Computed values

Crystal; Space group; Theory; Remark; ΔE_f [eV atom⁻¹]
YWO4Br; P-1; DFT-r2SCAN; -; -2.7
Ca₂Cl₆LiNa; R3; DFT-HSE06; -; -2.3
C₁₈H₁₅ClO₄; P2₁; r²SCAN+rVV10; -; -0.2
Al₅CuRh₂; Pm; DFT (LDA); doubtful: it includes the strain energy of another functional's geometry; -0.6